Calculated properties

rhombohedral Mg$_{2}$Pt$_{3}$Ga (space group R-3m); DFT-r2SCAN; interband ε$_{2}$ at 0.5 eV 31; interband ε$_{2}$ at 0.75 eV 18; interband ε$_{2}$ at 1 eV 36; interband ε$_{2}$ at 1.25 eV 47; interband ε$_{2}$ at 1.5 eV 32; interband ε$_{2}$ at 2 eV 21
tetragonal SrLa$_{2}$Mg (space group P4mm); DFT-r2SCAN; interband ε$_{2}$ at 3 eV 5.9; interband ε$_{2}$ at 5 eV 2.0